First-principles data

| Compound | Symmetry | Case | Functional | Calculated bandgap energy [eV] | experiment |
|---|---|---|---|---|---|
| CsYS₂O₈ | P-3m1, no. 164 | - | DFT-HSE06 | 7.19 | - |
| T′-La₂CuO₄ | I4/mmm, no. 139 | biaxially strained by -2% in the (001) plane | DFT-PBEsol | 0.00 | - |
| rock-salt GaN | Fm-3m | +3% biaxial strain in the (110) plane | DFT-r2SCAN | 0.58 | unstrained GaN (wurtzite, P63mc): band gap = 3.39 eV (298 K) |
| Bi3S4 | R-3m | sheet, 2 layers | OFR2 | 0.00 | - |
| BiNiIn₂O₆ | R3, no. 146 | - | DFT-HSE06 | 0.00 | - |
| AgSb₃ | P4/mmm, no. 123 | - | PBEsol+D3(BJ) | 0.00 | - |
| Ge₃TeSe₂ | P2₁/m, no. 11 | - | DFT-HSE06 | 0.47 | - |
| Gd(OH)₂Br | P2₁/m, no. 11 | - | DFT-HSE06 | 5.30 | - |